[r²SCAN] Cu₂GeS₂Te (space group Cm): unit-cell volume (Z = 2) = 250.3 Å³
[r2SCAN+rVV10] Bi₆SrBa (space group Fm-3m): unit-cell volume = 1038 Å³, number of formula units Z = 4
[HSE06] SrNiGe3 (space group Fmm2): unit-cell volume = 378.4 Å³, number of formula units Z = 4
[PBEsol] ZnHf₄P (space group I422): unit-cell volume = 215.9 Å³, number of formula units Z = 2